Calculated properties

Formula	Space group	Case	experiment	Method	Remark	Result
Fe2Co3Al	Cmmm	-	-	PBEsol+DMFT at 600 K with a fixed double counting	-	magnetic ions' share of the states at the poorer edge of the gap by DMFT, taken as 0 if there is no gap or a wide band sets it 0.00 %; mean lasting moment of the Fe atoms by DMFT 2.45 μB
Ga4Rh5Ta	P4/mmm	-	-	PBEsol	-	lowest optical phonon at the zone centre (negative if imaginary) 54.99 cm⁻¹
Co2Pt2Mo3Ta	Fmm2	-	-	PET-OMat-S (machine-learned potential)	-	volume 15 Å³/atom
Y2Ba3F12	P4/mbm	-	-	r2SCAN	-	electron mass (in the ab plane) 1.0 m_e; electron mass (along c) 1.7 m_e
Pd4Ca2Ge3	Cmce	-	-	r2SCAN	-	interband ε2 (3 eV) 7.8; interband ε2 (5 eV) 6.7
MgBa3Ge2	Ibam	-	-	LAK	-	theoretical band gap 0.4 eV
rock-salt LiBr	Fm-3m	-	shear modulus 14.7 GPa (rock salt, 300 K, Hill average of single-crystal elastic constants, ultrasonic pulse), Young's modulus 37.67 GPa (NaCl structure, polycrystal, 298 K, Voigt-Reuss-Hill average of single-crystal constants, from single-crystal elastic constants), Poisson's ratio 0.259 (rock salt, 300 K, Hill average of single-crystal elastic constants, ultrasonic pulse), C11 39.37 GPa (NaCl structure, single crystal, 298 K, adiabatic, ultrasonic), C12 18.9 GPa (300 K)	revPBE+D3	-	isotropic shear modulus 23.7 GPa; isotropic Young's modulus 57.2 GPa; isotropic Poisson's ratio 0.205; elastic constant C11 64.4 GPa; elastic constant C12 16.3 GPa; elastic constant C13 16.3 GPa
Zn4Cd3S7	R3m	-	-	SevenNet-l3i5 (machine-learned potential)	-	lowest optical phonon at the zone centre (negative if imaginary) 24.83 cm⁻¹
Zn8Ag6Mg	R-3	-	-	r2SCAN	-	formation energy 0.0 eV/atom
ReBa2O5	Pnma	-	-	r2SCAN shifted to the HSE06 gap	-	theoretical onset above band gap 0.13 eV; onset of direct absorption at 10 per μm 2.43 eV; direct absorption at 589 nm 4.4 per μm; efficiency of an ideal solar cell 0.5 μm thick by direct absorption 26.1 %
Al10WTi	P312	(0001) biaxial strain, ε = +1%	-	PBEsol+DMFT	-	theoretical band gap 0.0 eV
Ir4ScLu15Ba15O45	P1	-	-	r2SCAN	-	bulk modulus 125 GPa
C11H14N2O6S	P2_1	-	-	r2SCAN+rVV10 shifted to the HSE06 gap	-	refractive index at 589 nm (at 17° from c) 1.60; refractive index at 589 nm (along b) 1.69; refractive index at 589 nm (at 34° from a) 1.81
ZrH2(112)/cubic CdS(110) stack	-	-	-	r2SCAN+rVV10 with HSE06 band edges	this method failed a lab check: a barrier's change between two metals on one substrate	electron barrier -0.02 eV; hole barrier 2.13 eV
crystalline Mo3ZrN4/ZrO2 gate stack, interfacial oxygen 4.5 nm⁻²	-	-	-	r2SCAN with HSE06 band edges	a learned potential made the glass; doubtful	hole barrier 3.058 eV
Ag2MgSrGe	Imm2	-	-	r2SCAN	-	resistivity times mean free path along worst axis 33.8 ×10⁻¹⁶ Ω m²
Ruddlesden-Popper SnSr2O4	I4/mmm	substitutional Al on the Sn site (AlSn)	-	r2SCAN with HSE06 band edges	further charges may be stable	emission width at 300 K (electron capture at charge 0) 0.69 eV
marcasite FeTe2	-	-	formation enthalpy -17.2 kcal/mol, or -0.249 eV/atom (298 K)	optB88-vdW	-	formation energy -0.2 eV/atom
NiCuSn4	P4/mmm	-	-	HSE12s	-	theoretical band gap 0.0 eV
amorphous Zr58Al42 oxide	-	-	-	r2SCAN+rVV10	a learned potential made the glass	harmonic heat capacity (500 K) 0.653 J/(g K); harmonic heat capacity (600 K) 0.680 J/(g K)
Ba2TeSe	R-3m	-	-	r2SCAN+rVV10	without LO-TO splitting	highest zone-center phonon 122 cm-1
Si0.92Sc0.08O0.98N0.653 glass	-	-	-	a learned potential	-	density 2.730 g/cm³; number density 79.780 atoms/nm³; mean coordination of the cations 4.102
In40O60 glass (at.%)	-	substitutional Pt on the In site (PtIn)	-	HSE06	this method missed its lab check; a learned potential made the glass; only 2 of 6 sites gave a value	standard deviation over sites of the vertical level above valence band (charge -2 to -1) 0.13 eV; standard deviation over sites of the vertical level above valence band (charge -3 to -2) 0.21 eV
Ni5Ti3P4	Pm	-	-	r2SCAN	-	states at the Fermi level per eV per atom of its element (Ti 3d) 0.90; states at the Fermi level per eV per atom of its element (Ni 3d) 0.39; states at the Fermi level per eV per atom of its element (P 3p) 0.12
Ir2NbTaSr	I-4m2	-	-	r2SCAN	-	colour CIELAB (L*) 70; colour CIELAB (a*) 3; colour CIELAB (b*) -4; colour CIELAB (C*) 5
Cu2LaSr2O7	I4/mmm	-	-	r2SCAN	-	volume 12 Å³/atom
Y2NpRu3	P4/mmm	-	-	r2SCAN	-	density 10.17 g/cm³; energy above competing phases 110 meV/atom; cohesive energy 5.60 eV/atom; states at Fermi level 0.76 per eV per atom
Fe2Co	Fd-3m	-	-	PBEsol	-	lowest optical phonon at the zone centre (negative if imaginary) 84.31 cm⁻¹
Sn4CuK3	Pmmn	-	-	r2SCAN	-	energy above hull 2 meV/atom; cohesive energy 2.72 eV/atom; density 3.84 g/cm³; formation energy with spin-orbit coupling -0.283 eV/atom
CdCu2SiTeS3(111)	Cm	top layer Cu, then S, from the bulk band edges	-	r2SCAN	-	surface electron affinity 4.2 eV
CuAlSeS	I212121	at 600 K	-	r2SCAN	-	lattice thermal conductivity within one 100 nm grain (a) 1.5 W/(m K); lattice thermal conductivity within one 100 nm grain (b) 1.4 W/(m K); lattice thermal conductivity within one 100 nm grain (c) 1.4 W/(m K)
Na2Li3CuO4	C2/m	-	-	r2SCAN	-	electron density of states mass 2.4 m_e; effective density of conduction states at 300 K 9e+19 per cm³; distance to the next conduction band 2.94 eV; hole mass 2.7 m_e; hole density of states mass 5.6 m_e; effective density of valence states at 300 K 3.3e+20 per cm³